According to r2SCAN, Cu1 Hf1 In1 Ir1 [F-43m] has a states at Fermi level with spin-orbit coupling of 0.56 per eV per atom.
According to r2SCAN, Hf1 Ni4 Zn8 [I4/mmm] has a states at Fermi level with spin-orbit coupling of 0.48 per eV per atom and a cohesive energy with spin-orbit coupling of 3.02 eV/atom.